First-principles data

formula, space group, case, method, result
ErGa6, P4/nbm, -, r2SCAN meta-GGA, resistivity–mean free path product along the worst axis 37.7 ×10⁻¹⁶ Ω m²
Zr2FeNi3, No. 166, -, r2SCAN meta-GGA, zirconium electric field gradient (Vzz) -0.63 ×10²¹ V/m²; asymmetry parameter of the electric field gradient at Zr 0.00; Zr quadrupolar coupling constant CQ (absolute value) 2.69 MHz; highest Zr NQR frequency 0.806 MHz; iron electric field gradient (Vzz) -0.81 ×10²¹ V/m²; asymmetry parameter of the electric field gradient at Fe 0.00
SrAu4Ga2Al, No. 166, -, r2SCAN meta-GGA, avg. Bader charge (Sr) 1.44 e; avg. Bader charge (Au) -1.07 e; avg. Bader charge (Ga) 0.43 e; avg. Bader charge (Al) 1.98 e
RuIn3, No. 136, "+2% biaxial strain in the (110) plane, other dimensions held", r2SCAN meta-GGA, ΔE vs. the undeformed cell 11.56 meV atom⁻¹; mean in-plane normal stress in the tension-positive convention 3.919 GPa